## GaTiPN4 (I-4)
r2SCAN results
elastic shear modulus: 65 GPa
Young's modulus E: 171 GPa

## Ta2Si (Pnma)
r2SCAN results
elastic shear modulus: 123 GPa
Young's modulus E: 312 GPa
Poisson ratio: 0.26
crystallographic density Dx: 13.3 g/cc
bulk modulus under hydrostatic loading: 220 GPa
elastic anisotropy index Aᵁ: 0.48
expt.: Ta2Si (tetragonal, I4/mcm): density = 13.54 g/cm³ (X-ray density)

## BaCaRu2Si2 (P4mm)
r2SCAN results
elastic shear modulus: 29.5 GPa
Young's modulus E: 69.9 GPa
Poisson ratio: 0.18
crystallographic density Dx: 5.15 g/cc
bulk modulus under hydrostatic loading: 18.8 GPa
elastic anisotropy index Aᵁ: 6.5

## Y2Rh2In3 (No. 12)
r2SCAN results
elastic shear modulus: 37.2 GPa
Young's modulus E: 99.1 GPa
Poisson ratio: 0.33
crystallographic density Dx: 8.01 g/cc
bulk modulus under hydrostatic loading: 96.9 GPa
elastic anisotropy index Aᵁ: 0.80